Computed values

We ran r2SCAN with spin–orbit coupling on hole carriers in scheelite WSrO4 and found that its Seebeck coefficient at 600 K and a carrier concentration of 1e+18 cm⁻³ is 810 μV K⁻¹, its Seebeck coefficient at 600 K and a carrier concentration of 1e+19 cm⁻³ is 612 μV K⁻¹, its Seebeck coefficient at 600 K and a carrier concentration of 1e+20 cm⁻³ is 415 μV K⁻¹ and its Seebeck coefficient at 600 K and a carrier concentration of 1e+21 cm⁻³ is 224 μV K⁻¹.

When manganese cobalt nickel antimonide (MnCoNiSb) (F-43m) is calculated with r2SCAN, the Im ε_inter at ħω = 3 eV is 16 and the Im ε_inter at ħω = 5 eV is 7.7.

When erbium gallium sulfide (Er3GaS6) (Cmc2_1) is calculated with r2SCAN shifted to the HSE06 gap, the refractive index extrapolated to infinite wavelength is 2.43, the high-frequency dielectric constant is 5.90, the optical constant n at 589 nm is 2.55, the static electronic birefringence is 0.052, the Δn at 589 nm is 0.059 and the Abbe number (ν_d) is 15.

We ran r2SCAN on LaCuGa intermetallic (Pnma) and found that its number of 4s electrons per gallium atom in filled states is 1.2, its occupied Ga 4s band center relative to the Fermi level is -6.19 eV, its number of 4p electrons per gallium atom in filled states is 2.3 and its occupied Ga 4p band center relative to the Fermi level is -1.92 eV.

When a hafnium–oxygen divacancy (V(Hf)–V(O)) in HfSiO4 (I4_1/amd) is calculated with HSE06 (remark: v_Hf–v_O(-4) may not be converged; shallow levels aren't counted), the lowest charge at which the defect is stable is -4 e.

When CdCu2GeTeS3(010) (Cm) is calculated with r2SCAN, the r²SCAN adsorption energy E_ads of molecularly adsorbed H2 is -0.06 eV.

When Ba4Rh intermetallic (Cmce) is calculated with r2SCAN+rVV10, the mean atomic volume is 50.9 Å^3/atom.

We ran r2SCAN on ordered Hf0.5Zr0.5C (R-3m) and found that its N(E_F) including spin-orbit coupling is 0.13 per eV per atom and its SOC-corrected cohesive energy is 7.75 eV/atom.